Computed values

When Sc2InS4 (C2/m) is calculated with DFT-r2SCAN, the mass per unit volume is 3.48 g/cc and the ΔE vs. competing phases is 61 meV atom⁻¹.

When ordered PtAs0.5P1.5 (No. 4) is calculated with DFT-r2SCAN, the mass per unit volume is 9.512 g/cc, the avg. NN distance rNN is 2.289 Å, the a-axis length is 5.797 Å, the unit-cell parameter b is 5.796 Å, the lattice parameter c is 5.799 Å and the β (conventional cell) is 90.67 deg.

We ran r2SCAN+rVV10 on non-crystalline Hf0.55Ti0.3Y0.15Ox (remark: a learned potential made the glass) and found that its dens. is 7.28 g/cc.

When Ba2MnSi2O7 (P-421m) is calculated with r2SCAN+U, the mass per unit volume is 4.40 g/cc and the ΔE vs. competing phases is -25 meV atom⁻¹.

When melt-quenched amorphous Ge0.22Sb0.39Te0.39 is calculated with r2SCAN+rVV10 (remark: a learned potential made the glass), the mass density ρm is 5.835 g/cc, the Young modulus is 27.876 GPa, the mean coordination number is 2.967, the mean bond length ⟨d⟩ is 2.800 Å and the ΔE_form is 0.071 eV/atom.

When Co2 Ni5 Pd5 (No. 12) is calculated with DFT-r2SCAN, the mass per unit volume is 10.4 g/cc.

When As2 Be5 Se3 Zn1 (No. 44) is calculated with r2SCAN+rVV10, the mass per unit volume is 4.45 g/cc, the ΔE vs. competing phases is 47 meV atom⁻¹ and the cohesive energy is 3.77 eV/atom.

We ran DFT-r2SCAN on WCoNi6 (Fmmm) and found that its mass per unit volume is 11.1 g/cc.

We ran DFT-r2SCAN on a-Co0.84Hf0.16 (remark: a learned potential made the glass) and found that its mass density ρm is 10.430 g/cc and its ΔE_form is -0.041 eV/atom.

When Li5 N4 Ni4 (No. 187) is calculated with DFT-r2SCAN, the mass per unit volume is 3.31 g/cc.

When S2 Zr1 (No. 166) is calculated with r2SCAN+rVV10, the mass per unit volume is 3.674 g/cc, the avg. NN distance rNN is 2.566 Å, the a-axis length is 3.679 Å, the lattice parameter c is 17.97 Å and the average nearest-neighbor distance at the 3-coordinate S site is 2.566 Å. Experimentally, S2 Zr1 (hexagonal, P-3m1) has a density of 3.82 g/cm³ (theoretical density).

We ran r2SCAN+rVV10 on Na1 Ni3 S3 (No. 176) and found that its mass per unit volume is 4.43 g/cc, its ΔE vs. competing phases is 19 meV atom⁻¹, its cohesive energy is 4.21 eV/atom and its DOS(EF) is 0.09 per eV per atom.